First-principles data

Formula  Symmetry  Functional  Result
cubic perovskite CsVF3  -  r²SCAN+U  energy separation to the next valence band of the same spin 0.00 eV
orthorhombic Rb2MoBr5Cl  Fmm2  r²SCAN+U+rVV10  energy separation to the next valence band of the same spin 0.00 eV
tetragonal Sr2NdCu2NbO8  I4/mcm  r²SCAN  energy separation to the next valence band of the same spin 0.00 eV
MnOF  R-3m  r²SCAN+U  energy separation to the next valence band of the same spin 0.00 eV
monoclinic Na3GaCr2S6  C2/m  r²SCAN  energy separation to the next valence band of the same spin 0.00 eV
Al3CrO6  R3  r²SCAN+U  energy separation to the next valence band of the same spin 0.02 eV
TlUOBr4  C2/m  r²SCAN+rVV10  energy separation to the next valence band of the same spin 0.41 eV
rhombohedral copper(III) fluoride  R-3c  r²SCAN  energy separation to the next valence band of the same spin 0.00 eV
VMoO5  P4/n  r²SCAN+U+rVV10  energy separation to the next valence band of the same spin 1.53 eV
orthorhombic Li2MnS2  Ibam  r²SCAN  energy separation to the next valence band of the same spin 0.55 eV
K3Ce3ThSe8  R-3m  r²SCAN+rVV10  energy separation to the next valence band of the same spin 0.00 eV; energy spacing ΔE between the α- and β-spin valence-band tops 0.03 eV
Co2(SO4)3  R-3c  r²SCAN+U  energy separation to the next valence band of the same spin 0.14 eV
orthorhombic ZnScCrO4  Imma  r²SCAN+U  energy separation to the next valence band of the same spin 0.00 eV
triclinic NiGaO3  P-1  r²SCAN+U  energy separation to the next valence band of the same spin 0.01 eV
monoclinic Ac3Al2TiO9  C2/m  r²SCAN+U  energy separation to the next valence band of the same spin 2.81 eV
orthorhombic Na9Co2O7  Pca2_1  r²SCAN+U  energy separation to the next valence band of the same spin 0.00 eV
orthorhombic Cs2GaTiCl6  Immm  r²SCAN+U+rVV10  energy separation to the next valence band of the same spin 0.20 eV
hexagonal CsGdSeS  P6_3mc  r²SCAN+rVV10  energy separation to the next valence band of the same spin 0.00 eV
LiMnO(AsO4)  P-1  r²SCAN+U  energy separation to the next valence band of the same spin 0.00 eV